vdW-DF3-opt2 predicts that PbFCl-type calcium fluorobromide (#129) has a ΔEf of -3.15 eV atom⁻¹.
r2SCAN predicts that CuPSr (#194) has a net magnetization of 0.00 μB/atom.
PBEsol predicts that A7 antimony (-1% uniaxial deformation along [1-100]) (remark: doubtful) has an electronic density of states near the Fermi level (within about 0.2 eV) of 0.090 states/eV per atom and a Drude ħω_p (rms average over x, y and z) of 2.458 eV.
PBEsol predicts that the Ag contact to InP(110) with 2 monolayers of interfacial MgS has an interfacial work of separation of 1.15 J/m² and an index of interface behaviour S of 0.48.
r2SCAN gives BrFe2Y2 (#187) (remark: the magnetic order is undecided) a maximum local magnetic moment of 1.61 Bohr magnetons, a saturation magnetic polarisation Js of 0.00 T, an absolute value of the spin polarization at EF of 0.0 % and an energy gain of the FM state over the most stable alternative spin configuration of -1 meV per magnetic atom.
r2SCAN+U gives CrNaO3 (#62) a ρ_calc of 4.13 g/cm3.
PBEsol gives BN: monolayer hexagonal BN with 1 B, 1 F and 1 O added, and 2 N removed, structure e18076 a total energy change from the initial state of -0.36 eV.
r2SCAN predicts that Hf2InTa5 (#123) has a net magnetization of 0.00 μB/atom.
r2SCAN+rVV10 predicts that Bi2PbS4 (#166) has a ΔEf of -0.49 eV atom⁻¹.
r2SCAN gives CrRh (#194) a ρ_calc of 9.41 g/cm3, an energy above the lowest-energy combination of other phases of 87 meV per atom, a cohesive energy of the solid of 4.53 eV atom⁻¹ and a N(EF) of 0.89 per eV per atom.
r2SCAN gives ScIrAl (P-62m) a V/N of 17.1 Å3/atom.
r2SCAN predicts that Eu2GaAl3 (R-3m) has a V/N of 21.4 Å3/atom.
the Wannier-Mott model (on r2SCAN's masses and permittivity) predicts that Cd2S3Zn (#36) has an effective Bohr radius of the Mott-Wannier exciton of 23.4 Å and a Wannier-Mott exciton binding energy of 0.057 eV.
PET-OMAD-S (machine-learned potential) gives HfSi4Ti2Zr (#47) a wavenumber of the lowest-lying optical phonon at the Brillouin zone centre (negative if imaginary) of -26.37 cm⁻¹.
r2SCANh gives AsNaP2Zn4 (#166) a net magnetization of 0.00 μB/atom.
r2SCAN predicts that Al4PaTh (#216) has a ΔEf of -0.35 eV atom⁻¹.